First-principles data

Compound & Space group & Functional & Result & observed \\
\hline
Eu3BeO5 & Pnma & r²SCAN & energy above the convex hull 0.0 meV atom⁻¹; energy of cohesion 5.91 eV/atom; DOS(EF) 1.23 per eV per atom; Sommerfeld constant without mass enhancement 26.01 mJ/(mol K²); mass per unit volume 8.24 g/cc & - \\
Co4Mn3V & I4/mmm & r²SCAN & energy above the convex hull 0.0 meV atom⁻¹; energy of cohesion 4.38 eV/atom; DOS(EF) 0.20 per eV per atom; Sommerfeld constant without mass enhancement 3.68 mJ/(mol K²); mass per unit volume 7.92 g/cc & - \\
InSr2TeSe5 & Cmc21 & r2SCAN+rVV10 & energy above the convex hull 75 meV atom⁻¹; energy of cohesion 3.71 eV/atom; DOS(EF) 0.06 per eV per atom; Sommerfeld constant without mass enhancement 1.17 mJ/(mol K²); mass per unit volume 5.31 g/cc; ΔHf (incl. SOC) -1.203 eV/atom & - \\
Sn3Ga3Nb10 & Fmm2 & r²SCAN & energy above the convex hull 7 meV atom⁻¹; energy of cohesion 5.50 eV/atom; DOS(EF) 0.65 per eV per atom; Sommerfeld constant without mass enhancement 24.5 mJ/(mol K²); mass per unit volume 8.62 g/cc; ΔHf (incl. SOC) -0.335 eV/atom & - \\
InNi7P2 & I4/mmm & r²SCAN & energy above the convex hull 20 meV atom⁻¹; energy of cohesion 4.56 eV/atom; DOS(EF) 0.56 per eV per atom; Sommerfeld constant without mass enhancement 13.2 mJ/(mol K²); mass per unit volume 8.12 g/cc & - \\
La2Zn2Si & C2/m & r²SCAN & energy above the convex hull 46 meV atom⁻¹; energy of cohesion 3.63 eV/atom; DOS(EF) 0.73 per eV per atom; Sommerfeld constant without mass enhancement 8.60 mJ/(mol K²); mass per unit volume 5.91 g/cc & - \\
Au12VMg3 & P4/mmm & r²SCAN & energy above the convex hull 53 meV atom⁻¹; energy of cohesion 3.47 eV/atom; DOS(EF) 0.42 per eV per atom; Sommerfeld constant without mass enhancement 16.0 mJ/(mol K²); mass per unit volume 14.94 g/cc; ΔHf (incl. SOC) -0.299 eV/atom & - \\
Er5Ge3C & P63/mcm & r²SCAN & energy above the convex hull 15 meV atom⁻¹; DOS(EF) 0.68 per eV per atom; Sommerfeld constant without mass enhancement 14.49 mJ/(mol K²); mass per unit volume 9.13 g/cc & - \\
IrTiP & Pnma & r²SCAN & energy above the convex hull 0.0 meV atom⁻¹; energy of cohesion 6.20 eV/atom; DOS(EF) 0.20 per eV per atom; Sommerfeld constant without mass enhancement 1.38 mJ/(mol K²); mass per unit volume 10.84 g/cc; ΔHf (incl. SOC) -1.119 eV/atom & - \\
ErS & Fm-3m & r²SCAN & energy above the convex hull 0.0 meV atom⁻¹; DOS(EF) 0.41 per eV per atom; Sommerfeld constant without mass enhancement 1.96 mJ/(mol K²); mass per unit volume 8.23 g/cc & density = 8.38 g/cm³ \\
ZnZr4Sc & C2/c & r²SCAN & energy above the convex hull 107 meV atom⁻¹; energy of cohesion 4.74 eV/atom; DOS(EF) 1.00 per eV per atom; Sommerfeld constant without mass enhancement 14.10 mJ/(mol K²); mass per unit volume 6.05 g/cc & - \\
In2Ba & Imma & r²SCAN & energy above the convex hull 0.0 meV atom⁻¹; energy of cohesion 2.93 eV/atom; DOS(EF) 0.19 per eV per atom; Sommerfeld constant without mass enhancement 1.32 mJ/(mol K²); mass per unit volume 6.23 g/cc & - \\
Sn4Ni2Co & R-3m & r²SCAN & energy above the convex hull 58 meV atom⁻¹; energy of cohesion 3.93 eV/atom; DOS(EF) 0.42 per eV per atom; Sommerfeld constant without mass enhancement 6.93 mJ/(mol K²); mass per unit volume 8.40 g/cc; ΔHf (incl. SOC) -0.059 eV/atom & - \\
Mo2MgSi2 & P4/mbm & r²SCAN & energy above the convex hull 3 meV atom⁻¹; energy of cohesion 4.81 eV/atom; DOS(EF) 0.14 per eV per atom; Sommerfeld constant without mass enhancement 1.65 mJ/(mol K²); mass per unit volume 6.24 g/cc & - \\
Bi2InAgBa & I-4m2 & r2SCAN+rVV10 & energy above the convex hull 65 meV atom⁻¹; energy of cohesion 3.08 eV/atom; DOS(EF) 0.09 per eV per atom; Sommerfeld constant without mass enhancement 1.05 mJ/(mol K²); mass per unit volume 8.25 g/cc; ΔHf (incl. SOC) -0.445 eV/atom & - \\
In2ScSr & P4/mmm & r²SCAN & energy above the convex hull 49 meV atom⁻¹; energy of cohesion 3.17 eV/atom; DOS(EF) 0.58 per eV per atom; Sommerfeld constant without mass enhancement 5.52 mJ/(mol K²); mass per unit volume 5.51 g/cc & - \\
RuNb3 & Pm-3n & r²SCAN & energy above the convex hull 9 meV atom⁻¹; energy of cohesion 6.64 eV/atom; DOS(EF) 0.75 per eV per atom; Sommerfeld constant without mass enhancement 7.08 mJ/(mol K²); mass per unit volume 9.28 g/cc & - \\
Ni3CuCs2F12 & R-3m & r2SCAN+U & energy above the convex hull 0.0 meV atom⁻¹; DOS(EF) 0.03 per eV per atom; Sommerfeld constant without mass enhancement 1.1 mJ/(mol K²); mass per unit volume 4.63 g/cc & - \\
Sr2AgAl3 & Cm & r²SCAN & energy above the convex hull 20 meV atom⁻¹; energy of cohesion 3.15 eV/atom; DOS(EF) 0.63 per eV per atom; Sommerfeld constant without mass enhancement 8.94 mJ/(mol K²); mass per unit volume 3.99 g/cc & - \\
SrAuCd & Pnma & r²SCAN & energy above the convex hull 0.0 meV atom⁻¹; energy of cohesion 2.75 eV/atom; DOS(EF) 0.51 per eV per atom; Sommerfeld constant without mass enhancement 3.57 mJ/(mol K²); mass per unit volume 8.43 g/cc; ΔHf (incl. SOC) -0.656 eV/atom & - \\
Cu2Ca & Imma & r²SCAN & energy above the convex hull 21 meV atom⁻¹; energy of cohesion 3.38 eV/atom; DOS(EF) 0.36 per eV per atom; Sommerfeld constant without mass enhancement 2.58 mJ/(mol K²); mass per unit volume 5.09 g/cc & - \\
Cu2IrY6 & Immm & r²SCAN & energy above the convex hull 53 meV atom⁻¹; energy of cohesion 4.72 eV/atom; DOS(EF) 0.83 per eV per atom; Sommerfeld constant without mass enhancement 17.64 mJ/(mol K²); mass per unit volume 6.43 g/cc; ΔHf (incl. SOC) -0.318 eV/atom & - \\
Cu14PdGe & Amm2 & r²SCAN & energy above the convex hull 29 meV atom⁻¹; energy of cohesion 3.93 eV/atom; DOS(EF) 0.32 per eV per atom; Sommerfeld constant without mass enhancement 12.0 mJ/(mol K²); mass per unit volume 9.31 g/cc & - \\
Pt2Pd2Mg3 & C2/m & r²SCAN & energy above the convex hull 112 meV atom⁻¹; energy of cohesion 4.19 eV/atom; DOS(EF) 0.37 per eV per atom; Sommerfeld constant without mass enhancement 6.02 mJ/(mol K²); mass per unit volume 10.3 g/cc; ΔHf (incl. SOC) -0.640 eV/atom & - \\
Cu3Ni & P2/m & r²SCAN & energy above the convex hull 68 meV atom⁻¹; energy of cohesion 4.02 eV/atom; DOS(EF) 0.47 per eV per atom; Sommerfeld constant without mass enhancement 4.44 mJ/(mol K²); mass per unit volume 9.26 g/cc & - \\
Co5Ti4Mg & P4/mmm & r²SCAN & energy above the convex hull 11 meV atom⁻¹; energy of cohesion 4.73 eV/atom; DOS(EF) 0.45 per eV per atom; Sommerfeld constant without mass enhancement 10.7 mJ/(mol K²); mass per unit volume 6.30 g/cc & - \\
Fe2SiP & Pmc21 & r²SCAN & energy above the convex hull 55 meV atom⁻¹; energy of cohesion 4.65 eV/atom; DOS(EF) 0.42 per eV per atom; Sommerfeld constant without mass enhancement 4.00 mJ/(mol K²); mass per unit volume 6.08 g/cc & - \\
Ti4NbCo5 & P4/mmm & r²SCAN & energy above the convex hull 3 meV atom⁻¹; energy of cohesion 5.23 eV/atom; DOS(EF) 0.60 per eV per atom; Sommerfeld constant without mass enhancement 14.1 mJ/(mol K²); mass per unit volume 7.07 g/cc & - \\
PtPd2Mn & P4/mmm & r²SCAN & energy above the convex hull 0.0 meV atom⁻¹; energy of cohesion 4.69 eV/atom; DOS(EF) 0.90 per eV per atom; Sommerfeld constant without mass enhancement 8.48 mJ/(mol K²); mass per unit volume 12.92 g/cc; ΔHf (incl. SOC) -0.408 eV/atom & - \\
AgMnTiS4 & Imma & r²SCAN & energy above the convex hull 3 meV atom⁻¹; energy of cohesion 4.22 eV/atom; DOS(EF) 0.23 per eV per atom; Sommerfeld constant without mass enhancement 3.71 mJ/(mol K²); mass per unit volume 4.13 g/cc & - \\
Ac3As2Se & Immm & r2SCAN+rVV10 & energy above the convex hull 0.0 meV atom⁻¹; energy of cohesion 5.36 eV/atom; DOS(EF) 0.29 per eV per atom; Sommerfeld constant without mass enhancement 4.08 mJ/(mol K²); mass per unit volume 7.78 g/cc; ΔHf (incl. SOC) -1.963 eV/atom & - \\
AgSr2Ge & Fm-3m & r²SCAN & energy above the convex hull 84 meV atom⁻¹; energy of cohesion 3.03 eV/atom; DOS(EF) 0.60 per eV per atom; Sommerfeld constant without mass enhancement 5.68 mJ/(mol K²); mass per unit volume 5.18 g/cc & - \\